Computed values

At the r2SCAN meta-GGA level, B2PSb in R3m (+2% uniaxial strain along [11-20]) shows an energy difference ΔE with respect to the unstrained lattice of 4.776 meV per atom and a σ (uniaxial, tension positive) of 5.063 GPa.